Simulation summary

According to DFT-r2SCAN, BiGe3La2Pd4 (P-4m2) has a density of states at the Fermi level of 0.57 per eV per atom.
According to DFT-r2SCAN, inverse Heusler Fe2NiSi has a density of states at the Fermi level of 0.43 per eV per atom.